Crystal	Theory	Remark	Result
amorphous Ge35As30Se35	r2SCAN+rVV10	a learned potential made the glass	harmonic lattice specific heat C_V at 100 K 0.221 J/(g K); harmonic lattice specific heat C_V at 150 K 0.269 J/(g K); harmonic lattice specific heat C_V at 200 K 0.292 J/(g K); harmonic lattice specific heat C_V at 250 K 0.305 J/(g K); harmonic lattice specific heat C_V at 300 K 0.312 J/(g K); harmonic lattice specific heat C_V at 400 K 0.320 J/(g K)
amorphous cobalt-titanium-boron (77 at.% Co, 10 at.% Ti and 13 at.% B)	r2SCAN	a learned potential made the glass	harmonic lattice specific heat C_V at 100 K 0.237 J/(g K); harmonic lattice specific heat C_V at 150 K 0.327 J/(g K); harmonic lattice specific heat C_V at 200 K 0.378 J/(g K); harmonic lattice specific heat C_V at 250 K 0.408 J/(g K); harmonic lattice specific heat C_V at 300 K 0.428 J/(g K); harmonic lattice specific heat C_V at 400 K 0.450 J/(g K)
amorphous iron-tungsten-boron (75 at.% Fe, 10 at.% W and 15 at.% B)	r2SCAN	a learned potential made the glass	harmonic lattice specific heat C_V at 500 K 0.380 J/(g K); harmonic lattice specific heat C_V at 600 K 0.385 J/(g K)
amorphous Al52B25Si23 oxide	r2SCAN+rVV10	a learned potential made the glass	harmonic lattice specific heat C_V at 100 K 0.264 J/(g K); harmonic lattice specific heat C_V at 150 K 0.428 J/(g K); harmonic lattice specific heat C_V at 200 K 0.572 J/(g K); harmonic lattice specific heat C_V at 250 K 0.693 J/(g K); harmonic lattice specific heat C_V at 300 K 0.794 J/(g K); harmonic lattice specific heat C_V at 400 K 0.944 J/(g K)
non-crystalline In-Si-Mg-O (cation ratio In:Si:Mg = 61:20:19)	r2SCAN+rVV10	a learned potential made the glass	harmonic lattice specific heat C_V at 500 K 0.527 J/(g K); harmonic lattice specific heat C_V at 600 K 0.547 J/(g K)
amorphous iron-cobalt-boron (49 at.% Fe, 31 at.% Co and 20 at.% B)	r2SCAN	a learned potential made the glass	harmonic lattice specific heat C_V at 500 K 0.493 J/(g K); harmonic lattice specific heat C_V at 600 K 0.502 J/(g K)
non-crystalline germanium-antimony-selenium (13 at.% Ge, 7 at.% Sb and 80 at.% Se)	r2SCAN+rVV10	a learned potential made the glass	harmonic lattice specific heat C_V at 500 K 0.302 J/(g K); harmonic lattice specific heat C_V at 600 K 0.303 J/(g K)
non-crystalline gallium-germanium-arsenic-selenium (29 at.% Ga, 11 at.% Ge, 21 at.% As and 39 at.% Se)	r2SCAN+rVV10	a learned potential made the glass	harmonic lattice specific heat C_V at 100 K 0.221 J/(g K); harmonic lattice specific heat C_V at 150 K 0.271 J/(g K); harmonic lattice specific heat C_V at 200 K 0.295 J/(g K); harmonic lattice specific heat C_V at 250 K 0.308 J/(g K); harmonic lattice specific heat C_V at 300 K 0.315 J/(g K); harmonic lattice specific heat C_V at 400 K 0.323 J/(g K)
amorphous cobalt-iron-tantalum-boron (45 at.% Co, 29 at.% Fe, 5 at.% Ta and 21 at.% B)	r2SCAN	a learned potential made the glass	harmonic lattice specific heat C_V at 100 K 0.205 J/(g K); harmonic lattice specific heat C_V at 150 K 0.291 J/(g K); harmonic lattice specific heat C_V at 200 K 0.343 J/(g K); harmonic lattice specific heat C_V at 250 K 0.375 J/(g K); harmonic lattice specific heat C_V at 300 K 0.397 J/(g K); harmonic lattice specific heat C_V at 400 K 0.422 J/(g K)
amorphous cobalt-iron-boron (45 at.% Co, 20 at.% Fe and 35 at.% B)	r2SCAN	a learned potential made the glass	harmonic lattice specific heat C_V at 100 K 0.219 J/(g K); harmonic lattice specific heat C_V at 150 K 0.329 J/(g K); harmonic lattice specific heat C_V at 200 K 0.403 J/(g K); harmonic lattice specific heat C_V at 250 K 0.454 J/(g K); harmonic lattice specific heat C_V at 300 K 0.488 J/(g K); harmonic lattice specific heat C_V at 400 K 0.531 J/(g K)
non-crystalline Si0.77N0.23:H (26 at.% H, 2.455 g/cc)	r2SCAN+rVV10	a learned potential made the glass	harmonic lattice specific heat C_V at 500 K 1.02 J/(g K); harmonic lattice specific heat C_V at 600 K 1.09 J/(g K)
non-crystalline B/Si-doped Al2O3 (18 cation % B and 6 cation % Si)	r2SCAN+rVV10	a learned potential made the glass	harmonic lattice specific heat C_V at 100 K 0.227 J/(g K); harmonic lattice specific heat C_V at 150 K 0.400 J/(g K); harmonic lattice specific heat C_V at 200 K 0.556 J/(g K); harmonic lattice specific heat C_V at 250 K 0.687 J/(g K); harmonic lattice specific heat C_V at 300 K 0.793 J/(g K); harmonic lattice specific heat C_V at 400 K 0.945 J/(g K)